DFT results

MACE-MPA-0 (machine-learned potential) run on Zn₂LiGaSe₄ (Amm2) finished: unit cell volume (Z = 2) = 385.5 Å³
PBE+D3 run on wurtzite ZnTe finished: unit cell volume (4 atoms) = 113.9 Å³
PBEsol run on Li₂SnF₆ (P-31m) finished: unit cell volume (9 atoms) = 97.39 Å³, volume per atom = 10.82 Å³
PBEsol run on MgRuGa (I4mm) finished: unit cell volume = 91.16 Å³, number of atoms in the cell = 6
HSE06 run on MgCd₂ZnTeS₃ (Cm) finished: unit cell volume = 408.9 Å³, number of formula units Z = 2
HSE06 run on SrCaVWO6 (P-1) finished: unit cell volume = 241.4 Å³, number of formula units Z = 2
r²SCAN run on Ni₄GeAs₃ (P6₃/mmc) finished: unit cell volume (16 atoms) = 223.5 Å³, volume per atom = 13.97 Å³
r2SCAN+rVV10 run on V₅S₈ (C2/m) finished: unit cell volume (26 atoms) = 444.1 Å³
r²SCAN run on CrVO4-type InVO₄ finished: unit cell volume = 325.4 Å³, number of atoms in the cell = 24, volume per atom = 13.56 Å³
PBEsol run on Nb3Mo3RuRh (Pmm2) finished: unit cell volume = 126.1 Å³, number of atoms in the cell = 8
r²SCAN run on ZrCrN₂ (P4/mmm) finished: unit cell volume (Z = 1) = 43.74 Å³
PBE run on TaMnSi (Ima2) finished: unit cell volume (36 atoms) = 494.6 Å³
r²SCAN run on V₃MoRu (C2/m) finished: unit cell volume (20 atoms) = 273.0 Å³
HISS run on V2Zn3 (P-1) (remark: doubtful) finished: unit cell volume (5 atoms) = 72.82 Å³
GFN1-xTB (tight binding) run on 4H-Ge (P63/mmc) finished: unit cell volume (8 atoms) = 195.0 Å³, volume per atom = 24.38 Å³
rev-vdW-DF2 run on PbB₂O₃F₂ (P31m) finished: unit cell volume (Z = 1) = 83.69 Å³, volume per atom = 10.46 Å³
r²SCAN run on CuGe2P3 (Cc) finished: unit cell volume (24 atoms) = 458.6 Å³, volume per atom = 19.11 Å³
PBEsol run on MgCdZn₂S₄ (I-4m2) finished: unit cell volume = 276.6 Å³, number of formula units Z = 2, volume per atom = 17.29 Å³
PET-OMAD-S (machine-learned potential) run on LaNi₂Si₂ (I4/mmm) finished: unit cell volume = 158.4 Å³, number of atoms in the cell = 10
HSE06 run on Cd4Zn4Se7Te (P3m1) finished: unit cell volume = 427.5 Å³, number of formula units Z = 1
r2SCAN+rVV10 run on PtTe₆ (R-3) finished: unit cell volume (hexagonal axes, Z = 3) = 590.9 Å³
PBEsol run on NaRhO₂ (R-3m) finished: unit cell volume (hexagonal axes) = 128.4 Å³, number of atoms in the cell = 12
PBEsol run on Cs₄Li₄Te₃Se (I4mm) finished: unit cell volume = 777.7 Å³, number of formula units Z = 2
HSE06 run on TlSrTaO₄ (P4/nmm) finished: unit cell volume (14 atoms) = 223.7 Å³
PBEsol run on Sn₅Ge₄Si₃ (P3m1) finished: unit cell volume = 319.7 Å³, number of atoms in the cell = 12, volume per atom = 26.64 Å³
LDA run on AgAlSiS4 (I-4) finished: unit cell volume (Z = 2) = 286.3 Å³
r²SCAN run on Fe₃Co₃Si₂ (R3m) finished: unit cell volume (hexagonal axes) = 260.4 Å³, number of atoms in the cell = 24
r²SCAN run on AmO₂ (P4₂/mnm) finished: unit cell volume (Z = 2) = 89.63 Å³
r²SCAN run on Pt₄Cu₃ (C2/m) finished: unit cell volume = 192.9 Å³, number of atoms in the cell = 14
r²SCAN run on TaNb₄V (P-3m1) finished: unit cell volume (6 atoms) = 104.9 Å³
r2SCAN+rVV10 run on Zn₂PI (R-3m) finished: unit cell volume (hexagonal axes) = 568.6 Å³, number of atoms in the cell = 24
PET-OMat-S (machine-learned potential) run on MgS (P6₃mc) finished: unit cell volume (12 atoms) = 277.1 Å³, volume per atom = 23.10 Å³